Computed values

## CrB-type VB (Cmcm)
PET-OMat-S (machine-learned potential) results
unit cell volume (8 atoms): 72.91 Å³

## Be2Os (P-62m)
PBE results
unit cell volume (Z = 3): 98.64 Å³